Computed values

At the PBE0 level, the strontium calcium hafnium oxide SrCaHf2O6 in #44 shows a cell volume V of 265.8 Å³ and a number of formula units Z of 2. According to r2SCAN+D3(BJ)-ATM, Sr2ZnO2Br2 in #12 has a cell volume V of 302.9 Å³ and a number of formula units Z of 2. According to r²SCAN, Sc5Co4Ag intermetallic in #123 has a cell volume V of 164.3 Å³ and a number of formula units Z of 1. At the r²SCAN level, the barium strontium tin selenide BaSrSn2Se4 in #10 shows a cell volume V (8 atoms) of 247.1 Å³ and a volume per atom of 30.89 Å³. According to GGA-PBEsol, MnGe2 in I4/mcm has a cell volume V of 169.1 Å³ and a number of atoms in the cell of 12. At the r²SCAN level, Mg2SnSiN4 in Ama2 shows a cell volume V of 390.4 Å³ and a number of formula units Z of 4. At the revTPSS level, NaMgF3 in Pnma shows a cell volume V of 229.2 Å³ and a number of formula units Z of 4. At the GGA-PBE level, Pd4Se5S3 in #146 shows a cell volume V (hexagonal axes) of 701.3 Å³ and a number of formula units Z of 3.